First-principles data

| formula | symmetry | case | theory | net magnetization [Bohr magnetons per atom] | observed |
|---|---|---|---|---|---|
| Heusler Co2FeSi | - | uniaxial strain ∥ [001]: -1.2% | LAK | 1.5 | unstrained Co2FeSi (L2_1, Fm-3m): saturation moment per atom 1.5 μB (ordered bulk samples) |
| silver gold fluoride AgAu2F12 | P-1 | - | r2SCAN+rVV10 | 0.0 | - |
| uranium chromium nitride U2CrN3 | Immm | (010) surface, 3.7-Å-thick slab | r2SCAN | 1.2 | - |
| Ba2Mg4Zn3Ga | P-4m2 | - | r2SCAN | 0.1 | - |
| potassium nickel oxide K2NiO2 | - | slab cut parallel to the (110) plane, t ≈ 11 Å, outermost Ni atoms replaced with Mn | PBEsol | 0.7 | - |
| ruthenium silicide Ru3Si | P4/mmm | - | r2SCAN | 0.0 | - |
| copper(II) fluoride | C2/m | - | r2SCAN | 0.0 | - |
| CaRhCoP2 | I-4m2 | - | PBEsol | 0.1 | - |
| potassium cerium uranium sulfide K2CeUS4 | P2/m | - | r2SCAN+rVV10 | 0.5 | - |
| Na6ZnO4 | P63mc | - | r2SCAN | 0.0 | - |
| intermetallic La5CuZn4 | P4/mmm | - | r2SCAN | 0.0 | - |
| CaTiV2O8 | P21/m | - | r2SCAN | 0.0 | - |